Computed values

| compound | space group | theory | B_0 [GPa] | experimental value |
|---|---|---|---|---|
| Mn3CuZn4 | No. 229 | SevenNet-0 (machine-learned potential) | 74 | - |
| ordered AlAs0.25P0.75 | No. 215 | PET-OMAD-S (machine-learned potential) | 78 | - |
| Yb4Mg3Ga | No. 229 | r²SCAN | 35 | - |
| B2NP | No. 160 | DFT-LDA | 232 | - |
| ordered Mg2Sn0.5Ge0.5 | No. 123 | PET-OMAD-S (machine-learned potential) | 45 | - |
| rock-salt TlBr | No. 225 | r²SCAN+rVV10 | 22 | TlBr (Pm-3m): bulk modulus 22.4 GPa |
| cubic perovskite KMgH3 | - | GGA-PBE | 35 | - |
| cubic Hf3N4 | No. 220 | GGA-PBE | 206 | bulk modulus 227 GPa (cubic (c-Hf3N4)) |